Computed values

L12 Ni3Pt (space group Pm-3m); DFT-r2SCAN; total spin moment per formula unit 2.85 μB
Sr3IrO6 (space group Pa-3); r2SCAN+rVV10; magnetic moment 0.00 μB per formula unit
Ca2ZnN2 (space group I4/mmm); DFT-r2SCAN; magnetic moment 0.00 μB per formula unit
Cr4AgZnTe8 (chromium silver zinc telluride) (space group F-43m); HISS (remark: another spin order may be lower); total spin moment 11.23 μB per formula unit
Sr3B2N4 (space group Cmmm); DFT-r2SCAN; total magnetic moment 0.00 μB per formula unit
chalcopyrite LiGaTe2 (space group I-42d); DFT-r2SCAN; magnetic moment 0.00 μB/formula unit
UAsTe (space group P4/nmm); DFT-r2SCAN; total spin moment 2.56 μB per formula unit
CsSrI3 (space group Cmcm); r2SCAN+rVV10; magnetic moment per formula unit 0.00 μB